Within PBEsol, Cu2IrCoHf2Sc2 (#115) is found to have a cell volume of 128.5 Å³, a number of atoms in the cell of 8 and a volume per atom of 16.06 Å³.